Simulation summary

At the HSE06 hybrid DFT level, orthorhombic MnGa₂GeN₄ [Pmn2₁, #31] shows a theoretical smallest valence-to-conduction band separation at the same k-point of 2.63 eV, a theoretical Eg^SOC of 2.63 eV, a crystallographic density Dx of 5.73 g/cc and an energy relative to competing phases of 21 meV/atom.

According to r2SCAN meta-GGA, monoclinic Y₃Sc₂AlN₆ [C2/m, #12] has a hole eff. mass (directional harmonic avg.) of 0.403 mₑ.